orthorhombic In3VO7 (space group Cmcm) / DFT (r2SCAN) / stiffness coefficient c44 93.9 GPa / stiffness coefficient c55 80.5 GPa / stiffness coefficient c66 23.9 GPa